Calculated properties

LaNi$_{4}$Cd (space group Pmma) by r2SCAN → volume of the conventional unit cell (Z = 2) 188.3 Å³
Sc$_{2}$C (space group P-3m1) by r2SCAN → volume of the conventional unit cell (3 atoms) 54.09 Å³
CaInN (space group P4/nmm) by GAM → volume of the conventional unit cell (6 atoms) 115.6 Å³
ordered CsCaAs$_{0.5}$Sb$_{0.5}$ (space group P4mm) by SevenNet-0 (machine-learned potential) (remark: doubtful: it relaxed to a cell whose proportions differ from the given one's by over 8%) → volume of the conventional unit cell 250.1 Å³, number of atoms in the cell 6
Li$_{3}$NbSe$_{2}$Te$_{2}$ (space group Cmm2) by GAM → volume of the conventional unit cell (16 atoms) 567.1 Å³
AlAg (space group R-3m) by EAM (force field) (remark: doubtful: it relaxed to a cell whose proportions differ from the given one's by over 8%) → volume of the conventional unit cell (hexagonal axes) 99.87 Å³, number of atoms in the cell 6, volume per atom 16.64 Å³
In$_{2}$HfN$_{2}$ (space group R-3m) by rVV10 → volume of the conventional unit cell (hexagonal axes) 273.0 Å³, number of formula units Z 3
LaZrPd2Ge2 (space group P-3m1) by optPBE-vdW → volume of the conventional unit cell (Z = 1) 123.1 Å³, volume per atom 20.52 Å³
CaMg$_{2}$PBi (space group P3m1) by PBEsol → volume of the conventional unit cell 125.5 Å³, number of formula units Z 1
Cd$_{6}$BeS$_{7}$ (space group R3m) by r2SCAN → volume of the conventional unit cell (hexagonal axes, 42 atoms) 1000 Å³
GeO$_{2}$ (space group I4$_{1}$/amd) by revPBE+D3(BJ) → volume of the conventional unit cell 128.3 Å³, number of formula units Z 4
CsPt$_{2}$S$_{3}$ (space group R-3m) by r2SCAN+rVV10 → volume of the conventional unit cell (hexagonal axes, 36 atoms) 907.9 Å³, volume per atom 25.22 Å³
GaB3N3P (space group P3m1) by GFN1-xTB (tight binding) (remark: doubtful: it relaxed to a cell whose proportions differ from the given one's by over 8%) → volume of the conventional unit cell 89.82 Å³, number of formula units Z 1, volume per atom 11.23 Å³
Cd$_{4}$Hg$_{2}$S$_{3}$Se$_{3}$ (space group P-3m1) by MACE-MPA-0 (machine-learned potential) → volume of the conventional unit cell (Z = 1) 271.7 Å³
IrO$_{2}$ (space group P4$_{2}$/mnm) by revPBE → volume of the conventional unit cell (Z = 2) 66.18 Å³
SnGeS$_{2}$ (space group Pmn2$_{1}$) by LDA → volume of the conventional unit cell 167.7 Å³, number of formula units Z 2